Simulation summary

DFT (r2SCAN) gives the Y-Zr-Pt compound Y2ZrPt2 (space group P4/mbm) a DOS at E_F of 0.94 per eV per atom. DFT (r2SCAN) predicts that the Sc-V-Al compound ScV4Al8 (space group I4/mmm) has a DOS at E_F of 0.24 per eV per atom. DFT (r2SCAN) gives the Gd-Ni-Cu compound Gd2Ni2Cu (space group Immm) a DOS at E_F of 0.72 per eV per atom. DFT (r2SCAN) gives Pd2PtAg9 (space group P4/mmm) a DOS at E_F of 0.29 per eV per atom. DFT (r2SCAN) gives the Sc-Co-Cu compound Sc3CoCu (space group Fmmm) a DOS at E_F of 0.62 per eV per atom. r2SCAN+rVV10 predicts that Ba3Pd6Sb2As (space group P-3m1) has a DOS at E_F of 0.51 per eV per atom. r2SCAN+rVV10 gives CsNiNpSe3 (space group P21/m) a DOS at E_F of 0.29 per eV per atom. DFT (r2SCAN) gives the Y-Ag-Ga compound Y3AgGa3 (space group C2/m) a DOS at E_F of 0.49 per eV per atom. DFT (r2SCAN) gives Sc2HgTl (space group Fm-3m) a DOS at E_F of 0.53 per eV per atom. DFT (r2SCAN) gives PtCuZn3 (space group C2/c) a DOS at E_F of 0.29 per eV per atom. DFT (r2SCAN) predicts that the Sc-Ni-Al compound ScNi6Al6 (space group Immm) has a DOS at E_F of 0.54 per eV per atom. DFT (r2SCAN) predicts that the Ca-Mg-In compound Ca6MgIn5 (space group Cmmm) has a DOS at E_F of 0.46 per eV per atom. DFT (r2SCAN) predicts that Y6P5Se (space group C2/m) has a DOS at E_F of 0.16 per eV per atom. DFT (r2SCAN) predicts that Sc4SiS3 (space group I4/mmm) has a DOS at E_F of 0.37 per eV per atom. r2SCAN+U predicts that Rb2Co3AcF12 (rubidium cobalt actinium fluoride) (space group R-3) has a DOS at E_F of 0.29 per eV per atom. DFT (r2SCAN) predicts that ScAgAu2Zn2 (space group P-3m1) has a DOS at E_F of 0.40 per eV per atom. DFT (r2SCAN) gives BaMg2AgSi (barium magnesium silver silicide) (space group I4mm) a DOS at E_F of 0.41 per eV per atom. DFT (r2SCAN) gives ordered YSn0.5Ge0.5 (space group P21/m) a DOS at E_F of 0.44 per eV per atom. r2SCAN+rVV10 predicts that BaSn2Te4 (barium tin telluride) (space group I422) has a DOS at E_F of 0.29 per eV per atom. DFT (r2SCAN) gives the La-Pt-Au-In compound La3Pt2AuIn3 (space group P-62m) a DOS at E_F of 0.52 per eV per atom. r2SCAN+rVV10 gives Ag2As2Se5 (space group C2/m) a DOS at E_F of 0.36 per eV per atom. DFT (r2SCAN) predicts that the Y-Co-Pt compound Y2CoPt (space group Pmc21) has a DOS at E_F of 0.59 per eV per atom. DFT (r2SCAN) gives the Zr-Pd-Zn compound Zr2PdZn (space group P4/mmm) a DOS at E_F of 0.78 per eV per atom. DFT (r2SCAN) gives the Zr-Pd-Sn compound ZrPd7Sn2 (space group I4/mmm) a DOS at E_F of 0.30 per eV per atom.